Calculated properties

ZrTcSb (space group I4/mmm, no. 139), 121Sb Mössbauer resonance by r2SCAN → Sb Mössbauer shift δ (w.r.t. InSb) 2.34 mm/s, quadrupole coupling eQV_zz at the Sb site 1.68 mm/s, EFG tensor eigenvalue Vzz for Sb -3.83 ×10²¹ V/m², (Vxx − Vyy)/Vzz at the Sb site 0.00
BaNiSbH2 (space group P63/mmc), 121Sb Mössbauer spectrum by r2SCAN → Sb Mössbauer shift δ (w.r.t. InSb) 0.45 mm/s, quadrupole coupling eQV_zz at the Sb site -0.49 mm/s, EFG tensor eigenvalue Vzz for Sb 1.12 ×10²¹ V/m², (Vxx − Vyy)/Vzz at the Sb site 0.00
Rb2Ga2Sb2O7 (space group P-3m1, no. 164), 121Sb Mössbauer resonance by r2SCAN → Sb Mössbauer shift δ (w.r.t. InSb) -1.08 mm/s, quadrupole coupling eQV_zz at the Sb site 14.63 mm/s, EFG tensor eigenvalue Vzz for Sb -33.4 ×10²¹ V/m², (Vxx − Vyy)/Vzz at the Sb site 0.00
CuSb2F12 (space group P-1, no. 2), 121Sb Mössbauer resonance by r2SCAN+rVV10 → Sb Mössbauer shift δ (w.r.t. InSb) 9.69 mm/s, quadrupole coupling eQV_zz at the Sb site -2.45 mm/s, EFG tensor eigenvalue Vzz for Sb 5.59 ×10²¹ V/m², (Vxx − Vyy)/Vzz at the Sb site 0.27